orthorhombic InNb4Hf (Cmmm, No. 65) | r2SCAN | permittivity at 633 nm (ε1) -4.3 | permittivity at 633 nm (ε2) 24
NaLuPd2F8 (I422) | r2SCAN | energy above hull 30 meV/atom | cohesive energy 4.37 eV/atom | density 6.03 g/cm³